DFT results

1. V2CoIrSi2 in P-4m2, on the lattice of Nb2CoIrSi2: DFT (PBEsol) (remark: doubtful: the gap is so narrow that the bands may be inverted) average electron effective mass 0.39 m_0
2. Cr1 Mn2 Ti1 in P4/mmm: r2SCAN meta-GGA shortest Cr–Mn bond length 2.61 Å, shortest Ti–Mn bond length 2.69 Å